{"compound": "RbBiBe2Cl8", "space_group": "R-3", "method": "DFT-HSE06", "theoretical band-gap energy [eV]": 4.5}
{"compound": "demicheleite-(Cl) (bismuth thiochloride)", "method": "DFT-HSE06", "theoretical band-gap energy [eV]": 2.6, "lab value": "band gap = 1.89 eV (SbSI type)"}
{"compound": "CdI2-type hafnium(IV) telluride", "system": "+3.6% shear deformation between [11-20] and [0001]", "method": "r²SCAN+rVV10", "theoretical band-gap energy [eV]": 0.0}
{"compound": "Fe6Rh5Ir", "space_group": "Immm", "method": "DFT-r2SCAN", "theoretical band-gap energy [eV]": 0.0}
{"compound": "Tl2ZnSiTe4", "space_group": "I-42m", "method": "DFT-HSE06", "theoretical band-gap energy [eV]": 0.9}
{"compound": "LaNiAs", "space_group": "I41md", "method": "DFT-HSE06", "theoretical band-gap energy [eV]": 0.0}
{"compound": "caesium lead bromide", "space_group": "I4/mcm", "method": "SCAN+rVV10", "theoretical band-gap energy [eV]": 2.1}
{"compound": "NaNb13O33", "space_group": "C2/m", "method": "DFT-r2SCAN", "theoretical band-gap energy [eV]": 2.3}
{"compound": "Bi2In3OF13", "space_group": "P-1", "method": "DFT-HSE06", "theoretical band-gap energy [eV]": 3.5}
{"compound": "AlB3N4", "space_group": "P-43m", "method": "DFT-r2SCAN", "theoretical band-gap energy [eV]": 4.2}
{"compound": "Mg2La3Sn", "space_group": "Cmmm", "method": "HISS", "theoretical band-gap energy [eV]": 0.0}
{"compound": "hexagonal digallium trisulfide", "system": "(0001)-plane biaxial strain: +1%", "method": "r²SCAN+SOC", "theoretical band-gap energy [eV]": 2.3, "lab value": "unstrained Ga2S3 (Cc): band gap = 2.8 eV"}
{"compound": "Ag2FeGeS4", "space_group": "I-4", "method": "DFT-HSE06", "theoretical band-gap energy [eV]": 2.2}
{"compound": "LaBC", "space_group": "P212121", "method": "DFT-r2SCAN", "theoretical band-gap energy [eV]": 0.0}
{"compound": "InAl2P2Sb", "space_group": "Imm2", "method": "DFT-r2SCAN", "theoretical band-gap energy [eV]": 0.9}
{"compound": "Cr4P3", "space_group": "C2/m", "method": "DFT-r2SCAN", "theoretical band-gap energy [eV]": 0.0}
{"compound": "KZn(BH4)Cl2", "space_group": "P21/m", "method": "DFT-HSE06", "theoretical band-gap energy [eV]": 6.5}
{"compound": "YMoN3 (001)", "space_group": "C2/c", "system": "film thickness 11.5 Å", "method": "DFT-HSE06", "theoretical band-gap energy [eV]": 2.4}
{"compound": "Ba4Sr2Lu3Bi3O18", "space_group": "Cm", "method": "DD-r²SCANH with spin-orbit coupling", "theoretical band-gap energy [eV]": 4.2}
{"compound": "zinc germanium dinitride", "space_group": "I-42d", "method": "DFT-HSE06", "theoretical band-gap energy [eV]": 3.0, "lab value": "ZnGeN2 (Pna21): band gap = 3.4 eV (vapor-liquid-solid grown, photoluminescence)"}
{"compound": "Rb2K2CdSb2", "space_group": "R-3m", "method": "DFT-HSE06", "theoretical band-gap energy [eV]": 1.3}
{"compound": "27R-carborundum", "space_group": "R3m", "system": "+2% axial strain along [0001] at fixed cross-section", "method": "DD-r²SCANH", "theoretical band-gap energy [eV]": 3.2, "lab value": "unstrained SiC (4H, P63mc): band gap = 3.3 eV (indirect)"}
{"compound": "In5Al2As5P2", "space_group": "R3m", "method": "TASK", "theoretical band-gap energy [eV]": 1.4}
{"compound": "In2AlN3", "space_group": "Cmc21", "method": "DFT-HSE06", "theoretical band-gap energy [eV]": 2.1}